At the r2SCAN level, LaMg₂Ru [Cmcm, No. 63] shows a hull distance of 29 meV/atom, a cohesive energy of 3.60 eV/atom, a total DOS at the Fermi energy of 0.77 per eV per atom, an unenhanced Sommerfeld coefficient γ of 7.24 mJ/(mol K²) and a calculated density of 5.14 g cm⁻³.
In experiments on NiS (NiAs type, P63/mmc), the Sommerfeld coefficient is 6 mJ/(mol K²) (approximate, metallic high-temperature or high-pressure phase). According to PBEsol+DMFT, nickel monosulfide (NiS) [Fm-3m, No. 225] has a Sommerfeld coefficient of 4.204 mJ/(mol K²).
At the r2SCAN level, K5Bi2F12 [C2/m] shows a hull distance of 74 meV/atom, a cohesive energy of 3.73 eV/atom, a total DOS at the Fermi energy of 0.21 per eV per atom, an unenhanced Sommerfeld coefficient γ of 9.5 mJ/(mol K²), a calculated density of 4.09 g cm⁻³ and a ΔE_f with SOC of -2.644 eV/atom.
According to PBEsol+DMFT, Y₃Ru₂Ni [P4/mmm, No. 123] has a Sommerfeld coefficient of 6.000 mJ/(mol K²).
According to PBEsol+DMFT, SnFe₃Ge₂ [P6/mmm, No. 191] (uniaxial strain ε = -1% along [11-20]) has a Sommerfeld coefficient of 136.44 mJ/(mol K²).
According to PBEsol+DMFT, RuCo₂Ni₂(100) [C2/m, No. 12] (10.8 Å slab) has a Sommerfeld coefficient of 61.15 mJ/(mol K²).
According to r²SCAN+rVV10, harmonic, at constant volume, Ag2CdGeSe4 [I-4] has a molar heat capacity at constant volume at 298 K (harmonic, r²SCAN) of 191.2 J/(mol K).
According to r2SCAN, CrFe₃Rh₁₂ [P4/mmm, No. 123] has a hull distance of 12 meV/atom, a cohesive energy of 5.29 eV/atom, a total DOS at the Fermi energy of 0.82 per eV per atom, an unenhanced Sommerfeld coefficient γ of 31.0 mJ/(mol K²) and a calculated density of 11.18 g cm⁻³.
At the PBEsol+DMFT level, Ti₃VC₂P₂ [P3m1, No. 156] shows a Sommerfeld coefficient of 10.752 mJ/(mol K²).
According to r²SCAN, harmonic, at constant volume, Na₄AgF₅ [Immm, No. 71] has a molar heat capacity at constant volume at 298 K (harmonic, r²SCAN) of 228 J/(mol K).
At the self-consistent phonons (a learned potential corrected by r²SCAN+U, on DFT's structure as the potential relaxed it when warm) level, BiFeO₄ [I4₁md, No. 109] shows a vibrational entropy at 300 K by SCPH in a potential corrected to r2SCAN+U of 120.6 J/(mol K), a lattice vibrational free energy F_ph(300 K) within SCPH (MLFF corrected to r2SCAN+U) of 34.8 meV/atom, a volume V at 300 K (SCPH, r2SCAN+U-corrected MLIP) of 12.25 Å³ per atom and a σ (anharmonicity, 300 K, SCPH, r²SCAN+U-corrected potential) of 0.23.
At the r2SCAN level, CaGa₆ [P4/mmm, No. 123] shows a hull distance of 14 meV/atom, a cohesive energy of 3.02 eV/atom, a total DOS at the Fermi energy of 0.27 per eV per atom, an unenhanced Sommerfeld coefficient γ of 4.48 mJ/(mol K²) and a calculated density of 5.46 g cm⁻³.